Computed values

Calculations on Nb6VRh [Pm-3, No. 200] with r²SCAN yield a cell volume (Z = 1) of 137.5 Å³.
Calculations on Zr4S2Se3Te3 [P3m1, No. 156] with r²SCAN+rVV10 yield a volume of the conventional unit cell of 324.2 Å³ and a number of atoms in the cell of 12.